According to r²SCAN, Hf₂SnGeO₈ [Immm] has a unit cell volume of 279.3 Å³, a number of formula units Z of 2 and a volume per atom of 11.64 Å³.